First-principles data

crystal	symmetry	case	theory	maximum S²σ/τ at room temperature [×10¹⁰ W/(m K² s)]	maximum S²σ/τ at 600 K [×10¹⁰ W/(m K² s)]	maximum S²σ/τ at 900 K [×10¹⁰ W/(m K² s)]
BaSrAuSb	No. 216	valence-band holes	HSE06 with spin–orbit coupling	24	75	120